Computed values

crystal, space group, case, method, result, observed
Ba3Hf2TiO9, "P-3m1, #164", "neutral barium vacancy (site 2 of 2), simulation box of 30 atoms", PBEsol, mean radial shift ⟨Δr⟩ of the defect's first neighbours (negative if inward) 0.034 angstrom; maximum host-atom displacement Δr_max 0.125 angstrom, -
K2Sn2S5, "C2/c, #15", -, r²SCAN, V/N 26.9 Å³/atom, -
Rh3PtPbSb3, "P3m1, #156", -, r²SCAN, ΔHf -0.43 eV atom⁻¹, -
FeGeF6, "R-3, #148", -, r²SCAN, calculated Eg^dir 1.21 eV, -
Zr2PH2, "P-3m1, #164", -, PBEsol with the coupling to phonons, linear specific heat coefficient 5.34 mJ/(mol K²), -
RbN3 (rubidium azide), "R-3m, #166", -, r²SCAN, crystal density 2.24 g cm⁻³; energy of cohesion 3.93 eV atom⁻¹, RbN3 (I4/mcm): density 2.79 g/cm³
(111) Ti3Pt surface, "Pm-3m, #221", -, r²SCAN, E_surf 2.10 J m-2, -
Ca2OsH6, "Fm-3m, #225", -, r²SCAN, ΔHf -0.71 eV atom⁻¹, -
Rb2AgPdCl5, "Cmmm, #65", -, HSE06, calculated E_gap 2.48 eV, -
tetradymite-type Sb2SeTe2, "R-3m, #166", +1.6% equibiaxial strain in (0001), PBE+D3(BJ), lowest Γ-point phonon frequency excluding acoustic modes (imaginary reported as negative) 49.14 cm^-1, -
K4Cl3F, "Pm-3m, #221", -, PBE, average ε∞ 2.193; directionally averaged long-wavelength refractive index 1.481; optical birefringence (extraordinary minus ordinary) 0.000, -
Mo2CSi, "Pmm2, #25", -, PBEsol, D(E) averaged from about 0.2 eV below to about 0.2 eV above EF 0.482 states/eV per atom; average vF 4.056 10⁵ m/s; Hill-averaged shear modulus GH 95.54 GPa; modulus of elasticity (Hill average) 254.4 GPa; direction-averaged Drude plasma frequency 4.454 eV; orientationally averaged ρλ figure of merit 12.05 10⁻¹⁶ Ω m², -